Computed values

HISS predicts that Zr3Pd4Bi4 (space group I-42m) has an electron effective mass of 0.26 m_e.
TASK gives calcium gallate (CaGa2O4) (space group Fd-3m, cubic) an electron effective mass of 0.36 m_e.
rev-vdW-DF2 predicts that tritin tetroxide (Sn3O4) (space group P21/c, monoclinic) (-0.75% [001] uniaxial strain) has an electron effective mass of 0.58 m_e.
mTASK gives MgZn3STe3 (space group R3m) (remark: doubtful) an electron effective mass of 0.28 m_e.
r²SCAN predicts that KLaZr2O6 (space group C2/m) has an electron effective mass of 0.60 m_e.
r2SCAN+U predicts that Na2Ni(AsO4)(CO3) (space group P21/m, monoclinic) has an electron effective mass of 5.20 m_e.
Measurements on unstrained CdTe (F-43m) find an electron mass of 0.11 m_e (298 K). PBEsol predicts that cadmium telluride (CdTe) (space group P42/mnm, tetragonal) ([001], [110] shear strain component = +2.25%) has an electron effective mass of 0.07 m_e.
r2SCAN+rVV10 predicts that C6H22Cl7N4Rh (space group C2/c) has an electron effective mass of 1.70 m_e.
r2SCAN+U predicts that PaUTi2O8 (space group P1, triclinic) has an electron effective mass of 9.10 m_e.
r²SCAN predicts that Cs2Th(BO3)2 (space group R-3m) has an electron effective mass of 0.87 m_e.
PBEsol predicts that CsTlK2I4 (space group P2/m, monoclinic) has an electron effective mass of 0.53 m_e.
r²SCAN gives LaSc(PO4)2 (space group P-3m1) an electron effective mass of 2.90 m_e.
r²SCAN predicts that BaCu2O4 (space group I41/a) has an electron effective mass of 14.00 m_e.
r²SCAN predicts that Sc2AlGaN4 (space group Pm, monoclinic) (P = 10 GPa) has an electron effective mass of 0.65 m_e.
PBEsol gives LiCd2GaSe3S (space group P1) an electron effective mass of 0.15 m_e.
r2SCAN+rVV10 predicts that BaBe2Cl6 (space group C2/c) has an electron effective mass of 2.00 m_e.